Calculated properties

compound; symmetry; theory; computed gap of one spin [eV]
Rb2NaMnBr6; Fm-3m; HSE06 hybrid DFT; 4.54